monoclinic IrSb₂ (space group P2₁/c) by r2SCAN+rVV10 => volume of the conventional unit cell 265.4 Å³, number of atoms in the cell 12
Mo6SnGa (space group P4/mmm) by r2SCAN+rVV10+SOC => volume of the conventional unit cell (Z = 1) 126.6 Å³
rhombohedral BaGe₇P₁₂ (space group R3̄) by r2SCAN+rVV10 => volume of the conventional unit cell (hexagonal axes, Z = 3) 1289 Å³
1T-SnSe₂ by PET-OMat-S+D3(BJ) (machine-learned potential) => volume of the conventional unit cell 77.16 Å³, number of formula units Z 1
orthorhombic Cd₂HgTe₃ (space group Imm2) by PBE => volume of the conventional unit cell 437.5 Å³, number of formula units Z 2
orthorhombic CaCu (space group Cmcm) by r2SCAN+SOC => volume of the conventional unit cell 188.5 Å³, number of atoms in the cell 8, volume per atom 23.57 Å³
orthorhombic InGa₂AlAs₄ (space group Amm2) by HISS => volume of the conventional unit cell (16 atoms) 380.9 Å³
hexagonal PrPdP (space group P6₃/mmc) by r2SCAN => volume of the conventional unit cell (6 atoms) 123.5 Å³
L12 ScPd₃ by PBEsol => volume of the conventional unit cell 61.36 Å³, number of formula units Z 1, volume per atom 15.34 Å³
orthorhombic Pt₅Cu₂Al₇ (space group Cmmm) by PET-OMat-S (machine-learned potential) => volume of the conventional unit cell 401.8 Å³, number of atoms in the cell 28
monoclinic GeHf₃O₈ (space group P2/m) by PBEsol+U => volume of the conventional unit cell 140.0 Å³, number of formula units Z 1, volume per atom 11.66 Å³
trigonal Pr₃Al₄Si₆ (space group P3̄m1) by r2SCAN => volume of the conventional unit cell (13 atoms) 275.7 Å³, volume per atom 21.21 Å³
monoclinic Sr₂InTaO₆ (space group C2/m) by PBEsol => volume of the conventional unit cell (20 atoms) 266.4 Å³
Hf2Au3Cu (space group P4mm) by r2SCAN => volume of the conventional unit cell (6 atoms) 105.4 Å³
orthorhombic Ba₃Ag₂O₅ (space group Pbca) by HSE06 => volume of the conventional unit cell (Z = 8) 1422 Å³
RbF2 (space group I4/mmm) by r2SCAN+SOC => volume of the conventional unit cell (Z = 2) 111.9 Å³
monoclinic CaBe(OH)₄ (space group Cc) by r2SCAN => volume of the conventional unit cell (40 atoms) 327.6 Å³
orthorhombic Mg₃ZnO₄ (space group Cmmm) by LDA => volume of the conventional unit cell 147.2 Å³, number of formula units Z 2, volume per atom 9.198 Å³
tetragonal Na₂ZnSnSe₄ (space group I4̄) by r2SCAN+rVV10 => volume of the conventional unit cell 439.4 Å³, number of formula units Z 2
trigonal W₂Mo₂Se₅Te₃ (space group P3m1) by r2SCAN+rVV10 => volume of the conventional unit cell (12 atoms) 269.3 Å³, volume per atom 22.44 Å³
cubic Y₂MnS₄ (space group Fd3̄m) by r2SCAN => volume of the conventional unit cell (56 atoms) 1364 Å³, volume per atom 24.35 Å³
rhombohedral CsBrF₆ (space group R3̄m) by mBEEF => volume of the conventional unit cell (hexagonal axes) 449.0 Å³, number of atoms in the cell 24, volume per atom 18.71 Å³
monoclinic Hf₄Zr₂CN₅ (space group Cm) by PBE => volume of the conventional unit cell 287.3 Å³, number of formula units Z 2
tetragonal Li₂RaPbSe₄ (space group I4̄2m) by PBEsol => volume of the conventional unit cell (Z = 2) 445.4 Å³, volume per atom 27.84 Å³